DFT results

AlN5SiTh2 in Ima2, No. 46; r2SCAN; static dielectric constant 55.1